Ba2SnO3 [P63/mcm] by r2SCAN -> total magnetic moment 0.00 μB/formula unit
Tl3(SeO4)F [P-43m, no. 215] by HSE06 -> net moment 0.00 μB/formula unit
Sr3RuO6 [P2_1/c, no. 14] by r2SCAN (remark: the magnetic order is undecided) -> total magnetic moment per formula unit 2.0 μB
famatinite (Cu3SbS4) by r²SCAN+rVV10 -> magnetic moment 0.00 μB per formula unit
HfNbV2O8 [C2/m] by RPBE (remark: another spin order may be lower) -> magnetic moment 3.0 μB/formula unit
kesterite copper magnesium tin selenide by r²SCAN+rVV10 -> net magnetic moment 0.00 μB per formula unit
NaIrO3 [R-3, no. 148] by r2SCAN -> total spin moment per formula unit 0.00 μB
Pd9Pt2Au [P4/mmm, no. 123] by r2SCAN -> magnetic moment 3.05 μB per formula unit
GeRe2O6 [P-31m, no. 162] by r2SCAN -> total magnetization per formula unit 0.00 μ_B
Zr2N2Te [P-3m1, no. 164] by r2SCAN -> magnetic moment 0.00 μB/formula unit
CuZr4Se8 [F-43m, no. 216] by r2SCAN -> total magnetization per formula unit 0.00 μ_B
Ca2FeN2 [C2/m, no. 12] by r2SCAN -> total magnetization per formula unit 0.00 μ_B
Sc5GeTe5 [C2/m] by r2SCAN -> total spin moment 0.00 μB/formula unit
FeMoSi2 [P2_1, no. 4] by PBEsol -> total spin moment 0.28 μB/formula unit
In3RhO6 [Ia-3] by r2SCAN -> magnetic moment 0.00 μB per formula unit
CoPtNi [Imm2, no. 44] by PBEsol+SOC -> total spin moment per formula unit 2.71 μB
BaPb6Bi [Fm-3m, no. 225] by r²SCAN+rVV10 -> total magnetization per formula unit 0.00 μ_B
Li2BC [P6_3/mmc, no. 194] by r²SCAN+rVV10 -> total magnetic moment per formula unit 0.00 μB
L12 Ni3Fe [Pm-3m, no. 221] by AM05 -> net moment 4.70 μB/formula unit
NaPt2Se3 [P-3m1, no. 164] by r2SCAN -> magnetic moment 0.00 μB per formula unit
HoNi5Ga7 [Imm2] by r2SCAN (remark: 4f moments left out) -> total magnetic moment per formula unit 0.00 μB
NbMo2Se4Te2 [P-6m2, no. 187] by PBEsol+SOC (remark: another spin order may be lower) -> total spin moment 0.60 μB/formula unit
cubic antiperovskite Li3SeF by r²SCAN+rVV10 -> net magnetic moment 0.00 μB per formula unit
ScBe2B [Cmcm, no. 63] by r2SCAN -> total magnetic moment 0.00 μB per formula unit